WMoAl2N4 [P3m1] by DFT-PBEsol -> unit-cell volume 88.48 Å³, number of formula units Z 1
rhombohedral SrHfB2O6 [R-3] by DFT (r2SCAN) -> unit cell volume (hexagonal axes, Z = 3) 364.2 Å³, volume per atom 12.14 Å³
orthorhombic Co2Ge [Pnma] by DFT (r2SCAN) (remark: doubtful) -> cell volume 136.1 Å³, number of formula units Z 4
tetragonal TiMgLi2O4 [I-4m2] by DFT (r2SCAN) -> cell volume (Z = 2) 142.6 Å³, volume per atom 8.910 Å³